Computed values

Formula	Symmetry	System	Theory	Remark	Result
RuGa₂	Fddd	biaxially strained by +0.5% in the (001) plane	DFT-HSE06	-	calculated lowest direct bandgap 1.561 eV; E(ε) − E(0) 0.537 meV atom⁻¹; average in-plane stress (tensile positive) 1.513 GPa
Sr4Bi2O9	P21/c	-	DFT-r2SCAN	-	compression modulus 105 GPa
amorphous Si4O5N2	-	In on Si's site	DFT-HSE06	this method failed its lab check in oxides; a learned potential made the glass; HSE06 spreads holes too much in silica	standard deviation of the (0/-1) charge transition level above the VBM across sites 0.26 eV; standard deviation of the (-1/-2) charge transition level above the VBM across sites 0.79 eV
ZnFe(PO₄)₂	P2₁/m	evaluated at temperature T = 600 K	r2SCAN+U	-	phonon frequency below which 50% of the heat is carried 54 1/cm; phonon frequency below which 90% of the heat is carried 179 1/cm
SnGeIn₄Te₈	C2/m	sheet, layer number N = 1	DFT-HSE06	doubtful: this k-mesh is coarse for a metal	E_vac − EF 5.2 eV
Cd₃O₂S	Cc	H at an interstitial site, in the growth environment that most promotes this defect	r2SCAN with HSE06 band edges	-	defect formation energy at the valence band maximum (q = +1) -1.18 eV; defect formation energy at the valence band maximum (q = 0) -0.05 eV
CuSi	F-43m	-	DFT-r2SCAN	-	mass density 4.141 g/cm3; average nearest-neighbour interatomic distance 2.285 Å; unit-cell edge length a 5.277 Å; minimum pair distance r_min around Cu sites 2.285 Å
LaY₂Co₉	R3̄m	-	DFT-r2SCAN	-	Co 3d orbital occupancy per atom 7.8; band center ε_3d − EF of occupied Co states -2.49 eV
Pu₂AsS	R3̄m	-	DFT-r2SCAN	-	ε′(633 nm) 2.4; imaginary part of the dielectric constant at a wavelength of 633 nm 8.5
Sr₃Au₄	Immm	-	DFT-r2SCAN	-	E_form -0.8 eV atom⁻¹
HfTiSi	P6̄2m	-	DFT-r2SCAN	-	average Bader volume of Hf 16.0 Å^3; average Bader volume of Ti 11.8 Å^3; average Bader volume of Si 23.5 Å^3
YBi3Se6	P21/m	-	r2SCAN+rVV10	-	shear modulus G 15.5 GPa; E-modulus 41.3 GPa; ν 0.33; mass density 6.98 g/cm3; hydrostatic bulk modulus 39.4 GPa; universal anisotropy index (5G_V/GR + KV/KR − 6) 1.3
CaMn₂O₅	Pmmn	[001] axis strained uniaxially by +2%	DFT-r2SCAN	-	largest local magnetic moment (spin contribution) 2.680 Bohr magnetons; E(ε) − E(0) 0.848 meV atom⁻¹; uniaxial stress σ (positive in tension) 0.883 GPa
NaLiCuOF2	P-1	-	DFT-r2SCAN	-	volume 10 Å³ per atom
MgBeO₂	Pna2₁	evaluated at temperature T = 600 K	DFT-r2SCAN	-	median heat-carrier MFP 20 nm; median group velocity of heat-carrying phonons 4.7 km s⁻¹; median lifetime of the phonons responsible for heat conduction 4.0 ps
MgBe₂Te₃	Cc	Be-on-Mg antisite, in the growth environment that most promotes this defect	r2SCAN+rVV10 with HSE06 band edges	-	defect formation energy at the valence band maximum (q = 0) 0.03 eV; defect formation energy at the valence band maximum (q = -1) 3.64 eV; defect formation energy at the valence band maximum (q = -2) 6.08 eV